* Nb₅SeO in Cmmm: r²SCAN+D3(BJ) volume of the conventional unit cell (Z = 4) 493.1 Å³
* Li in Fm-3m: LAK unit-cell volume (4 atoms) 83.75 Å³
* Li₂Mg(CO₃)₂ in C2/m: HSE unit cell volume 214.5 Å³, number of atoms in the cell 22, volume per atom 9.750 Å³
* CsTlI2 in Fm-3m: HSEsol volume of the unit cell 649.0 Å³, number of atoms in the cell 16, volume per atom 40.56 Å³
* C₁₂H₆N₄ in P2₁/c: r²SCAN+rVV10 cell volume 460.2 Å³, number of formula units Z 2
* TiIrAu in C2/m: PET-OMAD-S (machine-learned potential) volume of the conventional unit cell 185.1 Å³, number of formula units Z 4, volume per atom 15.43 Å³
* Pr₂RuCd₄ in P4/nmm: r²SCAN cell volume V (Z = 2) 325.2 Å³
* Nb₂TiAlC₂ in P6₃mc: rev-vdW-DF2 volume of the unit cell 158.5 Å³, number of formula units Z 2
* Ag₂PbSnCl₆ in R3: PET-MAD-S 1.6 (machine-learned potential) unit cell volume (hexagonal axes) 842.6 Å³, number of formula units Z 3, volume per atom 28.09 Å³
* Ca₂Ga₂O₅ in Ima2: PET-OMat-S (machine-learned potential) cell volume V (Z = 4) 451.8 Å³
* NaAl11O17 in P63/mmc: RPBE conventional cell volume 644.4 Å³, number of atoms in the cell 58
* CrTi3Sn2(PO4)6 in R3: r²SCAN+U volume of the conventional unit cell (hexagonal axes) 1412 Å³, number of atoms in the cell 108